- SiB2O5 (space group P3121): r²SCAN bulk modulus B 36 GPa
- YAu3O6 (space group C2/m): r²SCAN bulk modulus B 109 GPa
- Ti2AlSi3 (space group Amm2): r²SCAN average net Bader charge per Ti atom 1.20 e, average net Bader charge per Al atom 1.20 e, average net Bader charge per Si atom -1.20 e
- nickel zinc silicide Ni3Zn2Si (space group Cmmm, No. 65): r²SCAN Vzz at the Si nucleus -0.37 ×10²¹ V/m², (Vxx − Vyy)/Vzz at the Si site 0.49